Calculated properties

Nb6CN5 (R32); PET-OMat-S (machine-learned potential); cell volume (hexagonal axes, 36 atoms) 403.5 Å³
Zr4V3Mn5 (Amm2); r2SCAN; cell volume 396.0 Å³; number of atoms in the cell 24
As2O3 (P-421c); PBE; cell volume (20 atoms) 461.8 Å³
orthorhombic NaTaO3 (Pnma); PBE; cell volume 242.6 Å³; number of formula units Z 4
LaCu3FeTc3O12 (R-3); r²SCAN+U; cell volume (hexagonal axes, 60 atoms) 642.6 Å³
BiInSTe2 (R3m); PBE+D3(BJ); cell volume (hexagonal axes) 860.6 Å³; number of atoms in the cell 30
TiVCN (P4/mmm); PBEsol; cell volume 36.36 Å³; number of atoms in the cell 4
MoRu (P-6m2); PET-OMat-S (machine-learned potential); cell volume 29.47 Å³; number of formula units Z 1
Al4O5 (R-3m); r2SCAN; cell volume (hexagonal axes, 27 atoms) 317.0 Å³; volume per atom 11.74 Å³
Ce2CoZrS5 (Cmc2_1); r2SCAN; cell volume (Z = 4) 742.3 Å³
MgSiP2 (P3m1); PBE; cell volume 87.01 Å³; number of atoms in the cell 4
MgNi2H3 (Cmce); r2SCAN; cell volume 181.4 Å³; number of atoms in the cell 24; volume per atom 7.560 Å³
Fr2CuAgTiSe4 (C222); r²SCAN+D3(BJ)-ATM; cell volume 534.2 Å³; number of formula units Z 2
TiGa7 (Fm-3m); SevenNet-l3i5 (machine-learned potential); cell volume (32 atoms) 550.7 Å³; volume per atom 17.21 Å³
RbPbSb (P-4m2); r²SCAN+rVV10; cell volume (Z = 4) 461.9 Å³
cubic SrRuO3 (Pm-3m); WC; cell volume (5 atoms) 59.71 Å³; volume per atom 11.94 Å³